Calculated properties

| formula | symmetry | functional | result |
|---|---|---|---|
| ordered Mg₀.₅Zn₀.₅O | R-3m | SevenNet-l3i5+D3(BJ) (machine-learned potential) | unit-cell volume (hexagonal axes, 12 atoms) 115.7 Å³ |
| ordered NaLiS₀.₅Se₀.₅ | R3m | SevenNet-0 (machine-learned potential) | cell volume V (hexagonal axes, 18 atoms) 387.1 Å³ |
| RbSrAsCl₆ | P312 | r2SCAN+rVV10 | unit cell volume (Z = 1) 292.7 Å³ |
| manganese copper carbide Mn₃CuC | Pm-3m | r²SCAN | unit-cell volume (Z = 1) 61.60 Å³ |
| SrAgAuZn₂ intermetallic | Imm2 | r²SCAN | volume of the conventional unit cell (Z = 2) 214.1 Å³ |
| rubidium potassium platinum telluride RbKPtTe₂ | Imm2 | AM05 | cell volume V (Z = 2) 338.8 Å³ |
| Cu2MgSiSeTe3 | Cm | r²SCAN | unit cell volume 419.7 Å³; number of atoms in the cell 16 |
| Ba₂SrMg intermetallic | Cmmm | r²SCAN | unit cell volume 415.6 Å³; number of atoms in the cell 8 |